crystal  space group  system  functional  cleavage energy E_cl [J/m^2]
PdCuBr6  C2/m  sheet, 1L  r2SCAN+D3(BJ)  0.25